Calculated properties

AgCuAuS$_2$ (Pmmn) (2 + 2 superlattice) was studied in DFT (PBEsol), where its average distance from Cu to its 4 nearest neighbors equals 2.297 Å.